Calculated properties

compound & theory & remark & result \\
\hline
I41/a CaWO4(001) on Fm-3m LiCl(100) & r2SCAN+rVV10 & - & work of separation 0.718 J/m²; shortest distance across 2.00 Å; interface dipole -0.0489 eV \\
P63/mmc Ti(10-10) on F-43m InSb(110) & r2SCAN+rVV10 & this method failed a lab check: work of separation & work of separation 2.48 J/m² \\